DFT results

At the r²SCAN level, YInGaSn (Pmmm) shows an elastic stiffness C44 of 35.5 GPa, an elastic stiffness C55 of 28.8 GPa and an elastic stiffness C66 of 35.0 GPa.
At the r2SCAN+rVV10 level, CsLiGaI3 (P21/m) shows a volume per atom of 41.1 Å³/atom.
At the HSE06 + spin-orbit coupling level, electrons in TaNiTe5 (Cmcm) shows a thermopower S with 1e+18 carriers/cm³ at 900 K of -4 uV/K, a thermopower S with 1e+19 carriers/cm³ at 900 K of -4 uV/K, a thermopower S with 1e+20 carriers/cm³ at 900 K of -4 uV/K and a thermopower S with 1e+21 carriers/cm³ at 900 K of -4 uV/K.
At the TASK level, GaAlN2 (P3m1) shows a calculated difference between the minimum direct gap and the fundamental gap with the TASK functional of 0.00 eV.
According to HSE06, Y$_2$Ni$_2$Cu$_3$ (C2/m) has a calculated band gap of 0.00 eV.
At the HSE06 + spin-orbit coupling level, electrons in CdC7H2O6·3H2O (P1) (remark: The electrons are so heavy that they may hop rather than move in bands, which the calculation assumes) shows a thermopower S with 1e+18 carriers/cm³ at room temperature of -710 uV/K, a thermopower S with 1e+19 carriers/cm³ at room temperature of -512 uV/K, a thermopower S with 1e+20 carriers/cm³ at room temperature of -316 uV/K and a thermopower S with 1e+21 carriers/cm³ at room temperature of -139 uV/K.
According to r²SCAN, Mg$_6$SSe$_2$Te$_3$ (Pm) (+2.4% biaxial strain in the (100) plane) has a maximum first-shell bond length around sulfur of 2.559 Å and a relative change in the (100) interplanar spacing of -2.363 %.
According to r²SCAN, Sc$_8$RhZn$_2$ (C2/m) has a bulk modulus B$_0$ of 73 GPa.